Simulation summary

Task: estimate the MACE-MPA-0 (machine-learned potential) result for tetragonal Co₅Al₄Pb (No. 123).
Answer: lowest zone-center optical phonon frequency (negative if imaginary) 41.00 cm⁻¹

Task: estimate the MACE-MPA-0 (machine-learned potential) result for monoclinic Cs₂BaSn₂Te₄ (No. 12).
Answer: lowest zone-center optical phonon frequency (negative if imaginary) 24.74 cm⁻¹

Q: What does r²SCAN+D3(BJ) give for monoclinic Hf₂ZrS₂Se₄ (No. 12) (biaxially strained by -3% in the (001) plane)?
A: The lowest zone-center optical phonon frequency (negative if imaginary) is 55.79 cm⁻¹.

Task: estimate the DFT-r2SCAN result for orthorhombic Ti₃Ru (No. 71).
Answer: lowest zone-center optical phonon frequency (negative if imaginary) 173.6 cm⁻¹

Task: estimate the PET-OMat-S (machine-learned potential) result for In4BAs3Sb2 (Cm).
Answer: lowest zone-center optical phonon frequency (negative if imaginary) 41.26 cm⁻¹

Task: estimate the SOGGA11 result for Sn2GeSe3 (P3m1) (-1.6% biaxial strain in the (11-20) plane) (remark: doubtful: differences from other cells or methods may come from unequal k-meshes, smearings or other settings).
Answer: lowest zone-center optical phonon frequency (negative if imaginary) 80.41 cm⁻¹

Q: What does DFT-r2SCAN give for rhombohedral KNaSr₂Br₆ (No. 146)?
A: The lowest zone-center optical phonon frequency (negative if imaginary) is 44.65 cm⁻¹.

Task: estimate the PET-OMAD-S (machine-learned potential) result for AgCd2GaTe4 (I-42m) (-0.5% biaxial strain in the (001) plane).
Answer: lowest zone-center optical phonon frequency (negative if imaginary) 36.61 cm⁻¹

Task: estimate the HSEsol result for D022 NbGa₃ ([001] axis strained uniaxially by -0.8%).
Answer: lowest zone-center optical phonon frequency (negative if imaginary) 102.2 cm⁻¹

Q: What does DFT-PBEsol give for BaSe (P63/mmc)?
A: The lowest zone-center optical phonon frequency (negative if imaginary) is 76.94 cm⁻¹, the orientation-averaged phonon thermal conductivity at 300 K is 4.745 W/m-K, the lattice thermal conductivity perpendicular to the c axis at 300 K is 4.333 W/m-K, the c-axis κ_lat at 300 K is 5.567 W/m-K and the κl,avg (300 K, no isotope scattering) is 4.838 W/m-K.

Task: estimate the DFT-PBEsol result for rhombohedral Sr₂NBr (No. 160).
Answer: lowest zone-center optical phonon frequency (negative if imaginary) 76.35 cm⁻¹, orientationally averaged electronic relative permittivity εr,∞ 5.176, orientation-averaged phonon thermal conductivity at 300 K 3.263 W/m-K, lattice thermal conductivity perpendicular to the c axis at 300 K 3.972 W/m-K, c-axis κ_lat at 300 K 1.845 W/m-K and κl,avg (300 K, no isotope scattering) 3.287 W/m-K

Q: What does DFT-r2SCAN give for SnGe4O9 (C2)?
A: The lowest zone-center optical phonon frequency (negative if imaginary) is 46.99 cm⁻¹, the orientationally averaged electronic relative permittivity εr,∞ is 3.731 and the long-wavelength index of refraction (isotropic average) is 1.931.

Q: What does DFT-PBEsol give for PdPt2Sb2 (R-3m) (+2% uniaxial strain along [1-100])?
A: The lowest zone-center optical phonon frequency (negative if imaginary) is 70.96 cm⁻¹.

Q: What does DFT-HSE06 give for rhombohedral NaICl₆ (No. 148)?
A: The lowest zone-center optical phonon frequency (negative if imaginary) is 58.27 cm⁻¹.

Task: estimate the DFT-HSE06 result for tetragonal NaAuZn₂Sn (No. 107) (in the unit cell of SrAuZn₂Sn).
Answer: lowest zone-center optical phonon frequency (negative if imaginary) 27.45 cm⁻¹

Q: What does MACE-MPA-0 (machine-learned potential) give for orthorhombic BaCaAg₂Sn₂ (No. 44)?
A: The lowest zone-center optical phonon frequency (negative if imaginary) is 45.85 cm⁻¹.